Calculations on Cs₂CrClBr₅ (space group I4mm, #107) with GGA-PBEsol yield a conventional cell volume (Z = 2) of 566.8 Å³ and a volume per atom of 31.49 Å³. With r²SCAN, we obtain for ZrTeCl₂ (space group Pnma, #62) a conventional cell volume (16 atoms) of 501.9 Å³. With GGA-PBEsol, we obtain for YSc₂AlN₄ (space group Pm, #6) a conventional cell volume (8 atoms) of 107.0 Å³. With Tersoff (force field), we obtain for Ge₃Si (space group R3m, #160) a conventional cell volume (hexagonal axes) of 263.2 Å³ and a number of formula units Z of 3.